First-principles data

Ga4SbAs3 (P-43m), Sb 3d core level, reference: antimony, in space group 166 / DFT (r2SCAN) / binding energy with respect to the top of the valence band 527.48 eV / BE shift -0.72 eV / core-level shift excluding final-state screening -1.17 eV / final-state relaxation component of ΔBE 0.45 eV
rhombohedral MgTiO3(01-12)/cubic Rb3AuO(110) stack / r2SCAN+rVV10 with HSE06 band edges / band offset VBM(MgTiO3) − VBM(Rb3AuO) -3.11 eV / band offset CBM(MgTiO3) − CBM(Rb3AuO) 1.18 eV